formula & functional & remark & result \\
\hline
P-6m2 TaN(11-20)/P4/mbm Nb3Si2(100) & r2SCAN+rVV10 & - & work of separation 3.73 J/m²; shortest distance across 2.02 Å; contact potential 1.43 eV \\
Pm-3m SrHg(110)/R-3m BaSiF6(11-20) & r2SCAN+rVV10 & this method failed a lab check: work of separation & work of separation 0.45 J/m² \\
Pm-3m MgAu(111)/P63/mmc BN(0001) & r2SCAN+rVV10 & this method failed a lab check: work of separation & work of separation 0.42 J/m² \\
P-3m1 SnS2(0001)/Fm-3m CaF2(111) & r2SCAN+rVV10 & - & work of separation 0.35 J/m²; shortest distance across 3.22 Å; interface dipole -0.29 eV \\